1. scandium nickel aluminum silicide Sc2NiAl4Si2 [I4/mmm, tetragonal]: DFT (r2SCAN) reflectivity at 450 nm 51 %, reflectivity at 550 nm 48 %, reflectivity at 633 nm 48 %, reflectivity at 650 nm 49 %
2. KLi2Np3S8 [R3m]: r2SCAN+rVV10 energy above the convex hull 125 meV per atom, atomisation energy per atom 4.69 eV per atom, D_calc 4.88 g/cm³, formation energy with SOC -1.585 eV per atom
3. Ra2LaPtO6 [Fm-3m]: DFT (r2SCAN) nearest-neighbour Pt–O distance 1.99 Å, nearest-neighbour La–O distance 2.34 Å, nearest-neighbour Ra–O distance 3.07 Å
4. monoclinic Sc2Si2O7 (110) deposited on rhombohedral Sr3P2O8 (0001): r2SCAN+rVV10 with HSE06 band edges Ev(Sc2Si2O7) - Ev(Sr3P2O8) -0.721 eV, Ec(Sc2Si2O7) - Ec(Sr3P2O8) -1.87 eV
5. intermetallic La4CoIr [Cmmm, orthorhombic]: DFT (r2SCAN) avg. Bader vol. (La) 31.2 Å3, avg. Bader vol. (Co) 30.5 Å3, avg. Bader vol. (Ir) 38.0 Å3
6. La2GaNiB2N2 [P-4m2, tetragonal]: DFT-PBEsol lowest Γ-point phonon frequency excluding acoustic modes (imaginary reported as negative) 111.8 1/cm, phonon-limited basal-plane resistivity at 300 K 17.71 μΩ-cm, phonon-induced electrical resistivity in the c direction at 300 K 46.52 μΩ-cm, dimensionless electron–phonon coupling λel-ph 0.437, 300 K electron mean free path 6.534 nm
7. barium zinc beryllium oxide BaZnBe2O4 [P-62c, hexagonal]: hybrid DFT (HSE06) computed smallest direct gap 4.38 eV, bandgap calculated with spin–orbit coupling (SOC) 4.37 eV
8. intermetallic ZrV2Ga4 [I4/mmm, tetragonal], neutral v_Zr defect, Zr-rich: DFT (r2SCAN) ΔEf 2.3 eV
9. RbMg(NH)(NH2) [Pnma, orthorhombic]: hybrid DFT (HSE06) computed band gap 3.2 eV
10. intermetallic HfAu5 [C2/m, monoclinic]: DFT (r2SCAN) (remark: metallic, and in good metals electrons carry most of the heat) ratio of bulk to shear moduli (K/G) 4.75, longitudinal sound velocity 3.26 km s⁻¹, shear sound velocity 1.32 km s⁻¹, average acoustic velocity 1.50 km s⁻¹, TD 170 K, minimum lattice contribution to the thermal conductivity 0.48 W/mK
11. magnesium tungsten nitride Mg3WN3 [Cmcm, orthorhombic]: r2SCAN + SOC (remark: The undoped crystal's own electrons and holes change the coefficient by 10 μV/K or more up to 10²⁰ per cm³ at 300 K, up to 10²⁰ at 600 K and up to 10²¹ at 900 K, and the second set's often at heavier doping and lower temperature too. Those values, of which some even have their sign reversed, hang on the overlap, and on giving electrons and holes the same relaxation time. r2SCAN can close a real gap) relaxation-time-normalized electrical conductivity of the undoped crystal parallel to the a axis at 300 K 4.8 ×10¹⁸ per Ω m s, relaxation-time-normalized electrical conductivity of the undoped crystal parallel to the a axis at 600 K 4.7 ×10¹⁸ per Ω m s, relaxation-time-normalized electrical conductivity of the undoped crystal parallel to the a axis at 900 K 4.5 ×10¹⁸ per Ω m s, intrinsic electrical conductivity in the b direction divided by the relaxation time at 300 K 5.8 ×10¹⁸ per Ω m s, intrinsic electrical conductivity in the b direction divided by the relaxation time at 600 K 5.5 ×10¹⁸ per Ω m s, intrinsic electrical conductivity in the b direction divided by the relaxation time at 900 K 5.4 ×10¹⁸ per Ω m s
12. In2AsSe [R-3m, rhombohedral], neutral V_In defect, In-rich: DFT (r2SCAN) energy of formation with atoms fixed at their unrelaxed positions 1.27 eV
13. interface between Sb (0001) and ZnWO4 (010): r2SCAN+rVV10 with HSE06 band edges Schottky barrier to the conduction band 0.71 eV
14. cadmium zinc telluride CdZnTe2 [Cm, monoclinic], Te_Zn defect, site 2a at 0.49 0 0.49: r2SCAN+rVV10 with HSE06 band edges unpaired electron number in the q = +2 state 0.00, unpaired electron number in the q = +1 state 1, unpaired electron number in the q = 0 state 0.00, unpaired electron number in the q = -1 state 1, unpaired electron number in the q = -2 state 0.00
15. CaGe2As2 [P4_2mc, tetragonal]: hybrid DFT (HSE06) computed band gap 0.2 eV
16. magnesium scandium niobium oxide Mg2ScNbO6 [R3, rhombohedral]: DFT (r2SCAN) 15 component of the elastic stiffness tensor in Voigt notation -7.6 GPa